First-principles data

crystal & space group & case & method & result \\
\hline
AuCu4In3 & Pmm2 & - & DFT-r2SCAN & DOS near EF (about ±0.4 eV) 0.384 states/eV per atom; highest Γ-point phonon frequency of the simulation cell 258.8 cm^-1 \\
beta-ZrSi & - & Ti_Zr center, 1/12 substitution & N12 & DOS near EF (about ±0.4 eV) 0.358 states/eV per atom \\
Ga2Zn2Y & Fmmm, no. 69 & - & r2SCAN+rVV10 & DOS near EF (about ±0.4 eV) 0.232 states/eV per atom \\
InPtSi & P4/nmm, no. 129 & - & DFT (LDA) & DOS near EF (about ±0.4 eV) 0.336 states/eV per atom \\
Zn2AgHf2 & P4/mbm, no. 127 & neutral V_Ag center, 30-atom supercell & DFT-PBEsol & DOS near EF (about ±0.4 eV) 0.657 states/eV per atom \\
Fe4MnSc & F-43m, no. 216 & - & DFT-HSE06 & DOS near EF (about ±0.4 eV) 0.608 states/eV per atom; spin polarisation near the Fermi level -51.10 %; maximum site-projected spin moment 4.195 Bohr magnetons \\